Simulation summary

Q: What does TASK give for trigonal ordered Hg0.25Zn0.75S in P3m1 ((0001) biaxial strain, ε_∥ = +2%, ε_⊥ = 0)?
A: The hole eff. mass (directional harmonic avg.) is 0.595 m_0.

Q: What does rVV10 give for C2N2S3 in Pnma (at 6 GPa)?
A: The hole eff. mass (directional harmonic avg.) is 1.783 m_0.

Q: What does hybrid DFT (HSE06) give for monoclinic CuHg2GaTe4 in Cm (remark: doubtful: the gap is so narrow that the bands may be inverted)?
A: The hole eff. mass (directional harmonic avg.) is 0.128 m_0.

Q: What does SCAN give for rhombohedral ordered CoPSe0.75S0.25 in R3 (lattice fixed to that of Rh4P4Se3S)?
A: The hole eff. mass (directional harmonic avg.) is 0.429 m_0.

Q: What does mTASK give for CuBiO4 in I-4 (remark: doubtful)?
A: The hole eff. mass (directional harmonic avg.) is 3.937 m_0.

Q: What does GAM give for Cs2Li4UO6 in P-3m1?
A: The hole eff. mass (directional harmonic avg.) is 1.748 m_0.

Q: What does DFT (r2SCAN) give for rhombohedral MgAl2GeO6 in R-3?
A: The hole eff. mass (directional harmonic avg.) is 2.225 m_0 and the median optical transition energy E_med is 13.11 eV.

Task: estimate the DFT (PBEsol) result for BaCuSbTe3 in P21/m (remark: doubtful).
Answer: hole eff. mass (directional harmonic avg.) 0.863 m_0

Task: estimate the DFT (r2SCAN) result for trigonal LiLaAg2P2 in P-3m1.
Answer: hole eff. mass (directional harmonic avg.) 0.233 m_0

Q: What does mBJ give for orthorhombic ordered Ga0.75Al0.25P0.5Sb0.5 in Cmm2?
A: The hole eff. mass (directional harmonic avg.) is 0.213 m_0.

Q: What does TASK give for tetragonal Sc2VAsO8 in I-4 (uniaxial [001] strain of +2%) (remark: doubtful: the differences between the cells may be largely numerical noise or rounding)?
A: The hole eff. mass (directional harmonic avg.) is 2.260 m_0.

Task: estimate the DFT (PBEsol) result for YCuOS in R-3m.
Answer: hole eff. mass (directional harmonic avg.) 0.740 m_0, polycrystalline shear modulus in the Voigt-Reuss-Hill approximation 56.31 GPa, Young's modulus (Voigt–Reuss–Hill average) 146.9 GPa, C11 205.8 GPa and C12 99.07 GPa